Computed values

corundum (alumina), O-F pair (Oᵢ–F_O); DFT (r2SCAN) (remark: F_O–O_i(-1) has rearranged away from the named sites); E_bind (positive = bound) for (F_O–Oᵢ)′ from F_O• + Oᵢ′′ 3.73 eV
monoclinic gallium oxide, F-C pair (FO–CO); hybrid DFT (HSE06) (remark: the host may rearrange around C_O–F_O(+3); the host may rearrange around C_O(+2)); E_bind (positive = bound) for (C_O–F_O)••• from C_O•• + F_O• -0.31 eV
m-hafnium oxide, Sc-S pair (ScHf–SO); hybrid DFT (HSE06) (remark: the host may rearrange around S_O–Sc_Hf(+7); S_O–Sc_Hf(+7) may not be converged; S_O(+8) may not be converged; a level of S_O–Sc_Hf may be missing); E_bind (positive = bound) for (S_O–Sc_Hf)••••••• from S_O•••••••• + Sc_Hf′ 2.37 eV
wurtzite GaN (space group P63mc), Sn on Ga's site next to interstitial N; hybrid DFT (HSE06); E_bind (positive = bound) for E_F at the VBM -1.26 eV; E_bind (positive = bound) for E_F at midgap -0.63 eV; E_bind (positive = bound) for E_F at the CBM 0.53 eV; E_bind (positive = bound) for neutral pair from neutral constituents 1.13 eV
4H-SiC (space group P63mc), B on Si's site next to F on C's site; hybrid DFT (HSE06); E_bind (positive = bound) for E_F at the VBM 2.78 eV; E_bind (positive = bound) for E_F at midgap 2.16 eV; E_bind (positive = bound) for E_F at the CBM 1.37 eV; E_bind (positive = bound) for neutral pair from neutral constituents 4.34 eV
alpha-quartz silica (space group P3₂21), F-Al pair (Fᵢ–Al_Si); hybrid DFT (HSE06) (remark: Al_Si–F_i can rearrange into a lower defect; F_i(+1) can rearrange into a lower defect; F_i can rearrange into a lower defect); E_bind (positive = bound) for (Al_Si–Fᵢ)• from Al_Si× + Fᵢ• 0.76 eV
anatase TiO2 (space group I41/amd), F on O's site next to Nb on Ti's site; DFT (r2SCAN); E_bind (positive = bound) for (F_O–Nb_Ti)•• from F_O• + Nb_Ti• -0.18 eV
monoclinic zirconia (space group P2₁/c), Sr-Sr pair (SrZr–SrZr); DFT (r2SCAN) (remark: the host may rearrange around Sr_Zr–Sr_Zr(-2); the host may rearrange around Sr_Zr(0)); E_bind (positive = bound) for (Sr_Zr–Sr_Zr)′′ from Sr_Zr′′ + Sr_Zr× 1.06 eV